CsGaTe2 [C2] by DFT-PBEsol → lowest optical phonon at the zone centre (negative if imaginary) 20.70 cm⁻¹, mean electronic relative permittivity 4.864, long-wavelength refractive index (mean over directions) 2.205
RuGe2 (ruthenium germanide) [C2/m, #12], uniaxial [100] strain of +1% by DFT-PBEsol → lowest optical phonon at the zone centre (negative if imaginary) 120.3 cm⁻¹